First-principles data

At the r2SCAN level, tetragonal BeSiAs2 (space group P-42c) shows a unit cell volume of 303.0 Å³, a number of formula units Z of 4 and a volume per atom of 18.94 Å³.

According to r2SCAN, Zr3TaSb2As2 (space group P-6m2) has a unit cell volume of 347.7 Å³ and a number of formula units Z of 2.

According to PBEsol, monoclinic Pd4CaSrAs4 (space group C2/m) has a unit cell volume (20 atoms) of 379.8 Å³.

At the BEEF-vdW level, SrPtAl2 (space group R3m) shows a unit cell volume (hexagonal axes) of 286.5 Å³, a number of atoms in the cell of 12 and a volume per atom of 23.88 Å³.

According to r2SCAN+rVV10, TiNiGe4 (space group F222) has a unit cell volume of 371.8 Å³ and a number of formula units Z of 4.

According to r2SCAN, monoclinic Rh2Y6N (space group P21/c) has a unit cell volume (18 atoms) of 425.9 Å³.

According to LDA, wurtzite zinc oxide has a unit cell volume (4 atoms) of 45.32 Å³.

At the SevenNet-0 (machine-learned potential) level, monoclinic NiPt2 (space group C2/m) shows a unit cell volume of 170.1 Å³, a number of atoms in the cell of 12 and a volume per atom of 14.18 Å³.

At the vdW-DF-cx level, monoclinic Sc2OSI2 (space group P21/m) shows a unit cell volume (Z = 2) of 305.0 Å³ and a volume per atom of 25.42 Å³.

At the r2SCAN+D3(BJ) level, monoclinic W3VS4Te4 (space group Pm) shows a unit cell volume of 261.1 Å³, a number of atoms in the cell of 12 and a volume per atom of 21.76 Å³.

According to PET-OMat-S (machine-learned potential), BaCuInSn (space group R3m) has a unit cell volume (hexagonal axes, Z = 3) of 355.9 Å³ and a volume per atom of 29.66 Å³.

According to PBEsol, fcc iridium has a unit cell volume (4 atoms) of 56.38 Å³.

At the PBE level, ZrSeI2 (space group C2/m) shows a unit cell volume (Z = 4) of 831.4 Å³.

At the PBE level, hexagonal Pb2W (space group P6222) shows a unit cell volume (Z = 3) of 205.1 Å³ and a volume per atom of 22.79 Å³.

At the r2SCAN level, orthorhombic AlScSr2O5 (space group Cmc21) shows a unit cell volume of 485.6 Å³ and a number of atoms in the cell of 36.

At the r2SCAN level, HfZr5O6 (space group P-62m) shows a unit cell volume (12 atoms) of 153.9 Å³.